Simulation summary

Crystal, Symmetry, Functional, Remark, Result
CuInCl₄, I4̄, PBEsol, -, lowest Γ-point phonon frequency excluding acoustic modes (imaginary reported as negative) 48.56 cm-1
La2Mg4RhAu, Amm2, r2SCAN, "metallic, and in good metals electrons carry most of the heat", "B/G 2.11; longitudinal speed of sound 3.87 km s⁻¹; vt 2.08 km s⁻¹; mean sound velocity vm 2.32 km s⁻¹; θ_Debye 240 K; κph,min 0.54 W/(m K)"
Ba₂CuGa₇, P4mm, r2SCAN, -, shear modulus G 33.0 GPa; elastic modulus (E) 82.7 GPa; Poisson ratio 0.25; mass density 6.30 g/cm^3; bulk modulus 56.0 GPa; AU 0.17
Co₄Be₃B, P4/mmm, r2SCAN, -, "plasma energy ħω_p 5.81 eV; square root of the mean-square Fermi velocity 4.84 ×10⁵ m/s; ρλ 7.53 ×10⁻¹⁶ Ω m²; ħω_p,min 3.65 eV; maximum Drude plasma frequency 6.63 eV; product of resistivity and electron mean free path along the most favourable axis 5.71 ×10⁻¹⁶ Ω m²"